Simulation summary

Within DFT (r2SCAN), MgSnN2 [No. 141] is found to have a density of 6.365 g/cm³, a mean distance to the nearest neighbour of 2.176 Å, a lattice constant a of 4.459 Å, a lattice constant c of 8.975 Å and a mean distance from the Sn site to its 6 nearest neighbours of 2.207 Å.
Within rev-vdW-DF2, a 2D slab of CDW phase of 1T-TiSe2 (N = 2 layers) is found to have a work function of 5.57 eV.
C8H7NO6 [No. 11] was studied in r2SCAN+SOC, where its valence spin splitting equals 0.00 meV, its valence spin splitting coefficient α equals 0.00 eV Å, its conduction spin splitting equals 0.00 meV and its conduction spin splitting coefficient α equals 0.00 eV Å.
The Ga-Hf pair (Ga_Zr–Hf_Zr) in m-ZrO2 was studied in hybrid DFT (HSE06), where its net spin moment (charge 0) equals 1 μB and its net spin moment (charge -1) equals 0 μB.
Within r2SCAN+rVV10, CsTlSiTe3 [C2/m] is found to have an energy above hull of 8 meV/atom, a cohesive energy of 3.13 eV/atom, a density of 5.39 g/cm³ and a formation energy with spin-orbit coupling of -0.531 eV/atom.
Within r2SCAN+SOC, CdHgS2 [No. 123] ((1+1) SL) is found to have a density of states within about 0.4 eV of the Fermi level of 0.218 states/eV per atom.
Mg2Pd2AgZn5 [No. 127] was studied in DFT (r2SCAN), where its energy of formation equals -0.31 eV per atom.
Mg3(AsO4)2 [No. 14] was studied in DFT (r2SCAN), where its electronic permittivity equals 2.62, its ionic permittivity equals 2.98, its refractive index equals 1.62, its birefringence equals 0.040, its reflectance below the gap equals 0.056 and its electronic polarisability equals 14.4 Å³ per formula unit.
Within DFT (r2SCAN), HfZr2Bi [No. 82] is found to have a mean Bader charge (Hf) of 0.33 e, a mean Bader charge (Zr) of 0.70 e and a mean Bader charge (Bi) of -1.74 e.
Mg5AgAu6 [No. 71] was studied in DFT (r2SCAN), where its calculated band gap with spin-orbit coupling equals 0.00 eV.
MgIr2Sn2 [No. 59] was studied in DFT (r2SCAN), where its nearest neighbours (Ir–Sn) equals 2.66 Å and its nearest neighbours (Mg–Ir) equals 2.76 Å.
MnS3O9 [Cc] was studied in r2SCAN+U, where its Neel temperature equals 5.0 K, its mean field temperature equals 7.2 K, its Curie Weiss temperature equals -7.3 K, its magnon bandwidth equals 0.75 meV, its fastest magnon speed equals 0.42 km/s and its slowest magnon speed equals 0.30 km/s.